1. TaC(100) on Bi2Al4O9(100), coincidence cell 2: r2SCAN+rVV10 (remark: this method failed a lab check: work of separation) separation work 0.258 J/m^2
2. ScAl3(100) on CoSi(100): r2SCAN+rVV10 separation work 2.90 J/m^2, closest atomic contact across the interface 2.27 angstrom, work function difference (ScAl3 minus CoSi) -0.33 eV
3. TaS2(0001) on c-BN(110): r2SCAN+rVV10 (remark: this method failed a lab check: work of separation) separation work 0.34 J/m^2
4. Pm-3m HfRu(100) on Fm-3m SrO(100): r2SCAN+rVV10 (remark: this method failed a lab check: work of separation) separation work 1.30 J/m^2
5. TaO2(110) on InGaN2(110) [wurtzite (10-10)]: r2SCAN+rVV10 (remark: this method failed a lab check: work of separation) separation work 2.23 J/m^2
6. MgF2(100) on SrO2(001): r2SCAN+rVV10 separation work 0.25 J/m^2, closest atomic contact across the interface 2.48 angstrom, interface dipole (ID) 0.07 eV
7. TmTl(110) on In2O3(110): r2SCAN+rVV10 (remark: this method failed a lab check: work of separation) separation work 3.11 J/m^2
8. ZrN(100) on PtSn2(111): r2SCAN+rVV10 separation work 1.33 J/m^2, closest atomic contact across the interface 3.00 angstrom, work function difference (ZrN minus PtSn2) -2.12 eV